Computed values

compound, symmetry, case, method, average surface energy [J/m²], mean direction-averaged surface stress (tensile positive) [N/m]
ZrMoP(11-20), P-62m, "terminated by half a layer of Mo, with Mo beneath and, on the other side, terminated by half a layer of Mo, with 3 P beneath", r2SCAN meta-GGA, 2.56, 1.9
Sc2RuAu(1 0 0), P4/mmm, "RuAu-terminated, with 2 Sc beneath and, on the other side, terminated by 2 Sc, with RuAu beneath", r2SCAN meta-GGA, 1.97, 0.8